Crystal  Space group  System  Functional  Remark  Result
ScSbSe$_{2}$Te  -  two-dimensional structure  DFT (r2SCAN)  -  calculated maximum gap around the Fermi energy 1.166 eV; calculated gap between the highest occupied and lowest unoccupied levels 1.166 eV
Pd$_{2}$RhMg$_{8}$  Immm, orthorhombic  -  DFT (r2SCAN)  -  absorption cross section per unit volume of a small sphere in water from 400 to 700 nm 22 μm²/μm³; absorption cross section per unit volume of a small sphere in water from 700 to 1350 nm 3.8 μm²/μm³
CaNa$_{2}$GeCl$_{6}$  R3, rhombohedral  -2.25% equibiaxial strain in (0001), other strain components zero  vdW-DF-C09  -  calculated bandgap energy 4.03 eV
VO(OH)$_{2}$ (vanadyl hydroxide)  C2/c, monoclinic  -  r2SCAN+U+rVV10  -  bulk/shear modulus ratio 1.64; compressional wave velocity 6.60 km/s; transverse sound velocity 3.82 km/s; Debye-averaged speed of sound 4.24 km/s; Debye temperature T$_{D}$ 623 K; minimum lattice thermal conductivity κ$_{min}$ 1.9 W m-1 K-1
MnSeO$_{4}$ (manganese selenate)  Pmn2$_{1}$, orthorhombic  -  r2SCAN+U  -  conduction-band density-of-states effective mass 0.47 m0; electron effective density of states (Nc) at 300 K 8.2e+18 cm^-3; energy separation to the next conduction band of the same spin 1.13 eV; valence-band hole effective mass 9.4 m0; hole DOS mass m$_{dh}$ 11 m0; effective density of states in the valence band at 300 K 8.5e+20 cm^-3
gamma-MnO2  C2/m  -  r2SCAN+SOC  -  magnetocrystalline anisotropy constant 0.29 MJ/m³; E$_{MAE}$ 0.052 meV per magnetic atom; spin magnetization 0.40 T
Al$_{9}$Y$_{2}$Sr  R$\bar{3}$m, rhombohedral  neutral Y interstitial, simulation box of 48 atoms  MS-PBEl  -  electronic density of states near the Fermi level (within about 0.4 eV) 0.450 states/eV per atom
LaLuO$_{3}$ (001) [Pnma]/PbS (110) [Fm$\bar{3}$m] heterointerface  -  -  r2SCAN+rVV10 with HSE06 band edges  -  valence band offset (film relative to the substrate) -1.97 eV
Ba$_{8}$Al$_{10}$O$_{41}$B$_{12}$  P$\bar{1}$, triclinic  K replacing Ba, 2i site at (0.28, 0.45, 0.86), under the growth conditions most favorable for the defect  r2SCAN with HSE06 band edges  further charges may be stable  defect formation energy at mid-gap -0.16 eV
GaAlLi$_{2}$K$_{4}$P$_{4}$  I222, orthorhombic  under an applied pressure of 2 GPa  PBE0  -  calculated bandgap energy 3.30 eV
VMoTi$_{2}$N$_{4}$  P3m1, trigonal  -  PBEsol+SOC  -  magnetic moment 0.11 μ_B/atom
Zn$_{2}$Cu$_{3}$  C2/m, monoclinic  -  DFT (r2SCAN)  -  second-order elastic constant C$_{11}$ 203 GPa; second-order elastic constant C$_{12}$ 132 GPa; second-order elastic constant C$_{13}$ 84.5 GPa; second-order elastic constant C$_{22}$ 165 GPa; second-order elastic constant C$_{23}$ 124 GPa; second-order elastic constant C$_{33}$ 201 GPa
TiW4  P-1  -  DFT-PBEsol  -  electronic density of states near the Fermi level (within about 0.4 eV) 0.628 states/eV per atom
CrHfGe  P$\bar{6}$2m, hexagonal  -  DFT (r2SCAN)  -  Fermi-level density of states 0.45 per eV per atom
SnGa$_{12}$Zn$_{6}$  R$\bar{3}$m, rhombohedral  -  DFT (r2SCAN)  -  worst-axis ρ$_{0λ}$ 12.4 ×10⁻¹⁶ Ω m²
MgCa$_{2}$GeN  P4/mmm, tetragonal  -  SOGGA  -  elastic stiffness constant C$_{44}$ 60.51 GPa; Poisson's ratio from the Hill-averaged bulk and shear moduli 0.209; polycrystalline P-wave velocity 6.305 km/s; polycrystalline shear wave velocity 3.825 km/s; Debye temperature from elastic constants 469.0 K
SnBaTe$_{2}$  P2$_{1}$/c, monoclinic  -  r2SCAN and r2SCAN+rVV10  -  static dielectric constant 17.7
Ca$_{4}$Na$_{3}$RbCl$_{12}$  Im$\bar{3}$, cubic  -  r2SCAN+rVV10  -  average net Bader charge per Rb atom 0.88 e; average net Bader charge per Na atom 0.90 e; average net Bader charge per Ca atom 1.60 e; average net Bader charge per Cl atom -0.83 e
Zr (10$\bar{1}$1) [P6$_{3}$/mmc] on In$_{4}$Sn$_{3}$O$_{12}$ (01$\bar{1}$) [P$\bar{1}$]  -  -  r2SCAN+rVV10  -  d$_{min}$ (film–substrate) 2.00 Å; interface dipole potential -1.38 eV
CeSrK$_{2}$Te$_{4}$  P2/m, monoclinic  -  r2SCAN+rVV10  -  occupied Te 5s band center relative to the valence band maximum -9.63 eV; Te 5p PDOS per atom integrated over occupied states 4.9; occupied Te 5p band center relative to the valence band maximum -1.18 eV
Fr3RhO3  P21/m  -  r2SCAN+rVV10  -  energy above the hull (EAH) 16 meV per atom; density ρ 7.34 g/cc; spin-orbit-corrected formation energy per atom -1.208 eV atom⁻¹
CdMgSe (Cd fraction 0.364)  P6$_{3}$mc, hexagonal  random substitutional alloy  r2SCAN+rVV10  -  alloy formation energy relative to the end members 2.3 meV per atom; regular solution parameter Ω 0.019 eV per shared site; density ρ 4.18 g/cc; relative volume deviation from Vegard's law -0.1 %
Sr2AlNbO6  Fm-3m  -  DFT (r2SCAN)  -  formation energy per atom -3.29 eV atom⁻¹
MoSi  P$\bar{6}$m2, hexagonal  -  r2SCAN, from the Fermi surface  -  directionally averaged Drude plasma energy 3.87 eV